First-principles data

## Ag2HfCl6 [P-31m], ion: Ag, by: vacancy
the learned potential PET-MAD (on structures that it relaxed and DFT didn't) results
Ag vacancy migration barrier from a machine-learned potential: 0.13 eV
3D percolation barrier for silver vacancy hopping, computed with a machine-learning force field (MLFF): 0.37 eV